Computed values

r²SCAN predicts that rhombohedral Y4Pd2Zn (R-3m) has a formation energy of -0.57 eV per atom.
HSE06 gives orthorhombic Na2ZnS2 (Ibam) a formation energy of -1.10 eV per atom.
revTPSS predicts that orthorhombic Cs2CdGe3S8 (P212121) has a formation energy of -0.75 eV per atom.
r²SCAN gives cubic Cm (Fm-3m) a formation energy of 0.00 eV per atom.
r²SCAN gives Sc3NiIr2Al3 (P-62m) a formation energy of -0.89 eV per atom.
OFR2 gives orthorhombic Ti2CN (Cmc21) a formation energy of -0.98 eV per atom.
r²SCAN+rVV10 gives tetragonal Sr7Sb3N2 (I4/mmm) a formation energy of -1.15 eV per atom.
r²SCAN gives trigonal BaZnCu2P2 (P-3m1) a formation energy of -0.50 eV per atom.
r²SCAN+U predicts that LiNbO3-type FeScO3 has a formation energy of -2.79 eV per atom.
r²SCAN+rVV10 gives 2H-chromium disulfide (P63/mmc) a formation energy of -0.71 eV per atom.
HSE06 gives tetragonal MgHg2S2Se (I4mm) (remark: doubtful: it includes the strain energy of another functional's geometry) a formation energy of -0.48 eV per atom.
r²SCAN gives orthorhombic K2CaTiO4 (Pmn21) a formation energy of -2.71 eV per atom.